{"formula": "monoclinic HfPtSe₃Te", "sg": "Pm", "xc": "PET-MAD-S 1.6 (machine-learned potential)", "remark": "doubtful: it includes the strain energy of another functional's geometry", "energy of formation [eV per atom]": -0.81}
{"formula": "trigonal thorium rhodium tin antimonide Th₃Rh₂SnSb₂", "sg": "P3m1", "xc": "DFT (r2SCAN)", "energy of formation [eV per atom]": -1.06}
{"formula": "orthorhombic magnesium platinum oxide MgPt₃O₆", "sg": "Cmmm", "xc": "DFT (r2SCAN)", "computed band gap [eV]": 0.54}
{"formula": "hexagonal Rh₂GaBi intermetallic", "sg": "P6₃/mmc", "xc": "DFT (r2SCAN)", "density [g/cm³]": 11.53, "energy above competing phases [meV/atom]": 106, "cohesive energy [eV/atom]": 4.35, "states at Fermi level [per eV per atom]": 0.34}